{"compound": "In5N2P2Sb", "space_group": "R3m", "method": "SevenNet-0 (machine-learned potential)", "volume of the conventional unit cell (hexagonal axes) [Å³]": 700.0, "number of formula units Z": 3}
{"compound": "Te", "space_group": "Pm-3m", "method": "PBE+D3(BJ)", "volume of the unit cell [Å³]": 31.81, "number of atoms in the cell": 1}
{"compound": "Y3Pd4As4", "space_group": "Immm", "method": "r2SCAN", "conventional cell volume (Z = 2) [Å³]": 428.0}
{"compound": "Cs2KNaSe2", "space_group": "Ibam", "method": "r²SCAN+rVV10", "conventional cell volume (24 atoms) [Å³]": 859.2}
{"compound": "TiMoCo2", "space_group": "Fm-3m", "method": "PBE", "unit cell volume [Å³]": 215.9, "number of formula units Z": 4}
{"compound": "GaZr7Mo8O32", "space_group": "C2", "method": "HSE06", "volume of the unit cell (Z = 2) [Å³]": 992.6}
{"compound": "Hf2Rh5Al", "space_group": "Pbam", "method": "r2SCAN", "volume of the conventional unit cell [Å³]": 241.1, "number of atoms in the cell": 16}
{"compound": "Np3Si2", "space_group": "P4/mbm", "method": "r2SCAN", "unit cell volume [Å³]": 239.7, "number of atoms in the cell": 10, "volume per atom [Å³]": 23.97}
{"compound": "Mg3Pt4Ga", "space_group": "P4/mmm", "method": "PBEsol", "unit-cell volume [Å³]": 121.5, "number of formula units Z": 1}
{"compound": "CdTlAs3O6", "space_group": "R3", "method": "MACE-MPA-0 (machine-learned potential)", "cell volume (hexagonal axes, 33 atoms) [Å³]": 686.2, "volume per atom [Å³]": 20.79}
{"compound": "CoGeMoSe6", "space_group": "P63mc", "method": "r²SCAN+rVV10", "unit-cell volume [Å³]": 375.1, "number of atoms in the cell": 18}
{"compound": "CaCu2P2", "space_group": "I4/mmm", "method": "r2SCAN", "volume of the conventional unit cell (Z = 2) [Å³]": 155.4}